Computed values

## C10H10N4 in P2_12_12
r2SCAN+rVV10 results
nearest neighbours (C–H): 1.09 Å
nearest neighbours (C–N): 1.33 Å
nearest neighbours (C–C): 1.39 Å

## AuSn(10-11)/Cr3Si(100) interface
r2SCAN+rVV10 results
work of separation: 2.92 J/m²
shortest distance across: 2.57 Å
contact potential: 0.295 eV

## Ba2TaVO6 in I4/mmm
r2SCAN with spin–orbit coupling results
orbital moments (spins along c, V): 0.000 μB
orbital moments (spins along a, V): -0.061 μB

## 3R-MoTe2, Te_Mo
r2SCAN+rVV10 with HSE06 band edges results
remark: further charges may be stable
zero phonon line (electron capture at charge 0): 0.67 eV
relaxation energy (electron capture at charge 0): 0.05 eV
emission peak if radiative (electron capture at charge 0): 0.62 eV
emission width at 300 K (electron capture at charge 0): 0.12 eV

## La2Ga3Si in P-6m2
r2SCAN results
bulk modulus: 78 GPa

## SiAsS in P-1, sheet, 4 layers
r2SCAN+D3(BJ) results
cleavage energy: 0.29 J/m2

## NiTaO4 in I4_1md
r2SCAN+U results
effective density of valence states at 300 K: 4.6e+19 per cm³
distance to the next valence band of its spin: 0.17 eV
distance to the valence top of the other spin: 0.05 eV

## Mo3N2 in R-3m, manganese dissolved at low concentration
r2SCAN results
heat of solution of Mn on Mo's site: 0.09 eV
heat of solution of Mn on Mo's site at saturation: 0.50 eV
change of volume by one atom of Mn on Mo's site: -0.1 Å³

## K2Li2ThS4 in C2/m
SevenNet-l3i5 (machine-learned potential) results
shear modulus (Hill average): 12.65 GPa
Young's modulus (Hill average): 33.07 GPa
Poisson's ratio (Hill average): 0.307
longitudinal speed of sound in a polycrystal: 3.679 km/s
transverse speed of sound in a polycrystal: 1.940 km/s
elastic Debye temperature: 221.3 K

## ScPd2Cu2 in C2/m
r2SCAN results
absorption of a small sphere in water (400 to 700 nm): 16 μm²/μm³
absorption of a small sphere in water (700 to 1350 nm): 7.0 μm²/μm³

## Rb2Ni(SeO4)2·6H2O in P2_1/c
r2SCAN+U results
elastic constant (C11): 37.4 GPa
elastic constant (C12): 19.4 GPa
elastic constant (C13): 23.3 GPa
elastic constant (C22): 45.1 GPa
elastic constant (C23): 15.8 GPa
elastic constant (C33): 44.7 GPa

## AuAlSe2 in Ibam, F_Se, Δμ at the growth limit of lowest defect ΔHf
r2SCAN+rVV10 with HSE06 band edges results
formation energy with Fermi level at valence band top (charge +1): 2.18 eV
formation energy with Fermi level at valence band top (charge -1): 2.93 eV
formation energy with Fermi level at valence band top (charge -2): 5.03 eV
formation energy with Fermi level at valence band top (charge -3): 7.10 eV

## In2S3 in I4_1md
r2SCAN+rVV10 results
theoretical least direct gap: 2.25 eV
observed: In2S3 (β, I41/amd): smallest direct gap 2.0 eV (300 K, optical)

## Ag3GeF6 in Pnnm
r2SCAN results
volume: 13.7 Å³/atom

## antipolar orthorhombic ZrO2, Ho_Zr
HSE06 results
remark: 4f levels left out
transition level above valence band (+1/-1): 0.94 eV
transition level below conduction band (+1/-1): 4.43 eV

## Heusler Ni2TaAl
r2SCAN results
width of the hyperbolic range of photon energy: 0.00 eV
chroma C*: 7
lightness L*: 73
redness a*: -6
yellowness b*: 4
least plasma energy over polarisations: 4.21 eV